DFT results

* Ba₄Mn₃ZrO₁₂ in R3̄m: r²SCAN+U square root of the per-axis mean-square displacement (MSD) of Ba at 298 K 0.080 Å, square root of the per-axis mean-square displacement (MSD) of Mn at 298 K 0.057 Å, square root of the per-axis mean-square displacement (MSD) of Zr at 298 K 0.056 Å, square root of the per-axis mean-square displacement (MSD) of O at 298 K 0.081 Å
* Fm-3m NbC(100) on Fd-3m MgRh2O4(100): r²SCAN+rVV10 shortest film–substrate distance 1.86 Å, interface dipole -1.28 eV
* FrAuSe in Cmcm, (100) surface, 10.9 Å film: DFT (PBEsol) surface electron affinity 2.6 eV
* Sr₄Bi₆O₁₉ in I23: r2SCAN meta-GGA elastic constant C11 134 GPa, elastic constant C12 14.6 GPa, elastic constant C44 19.2 GPa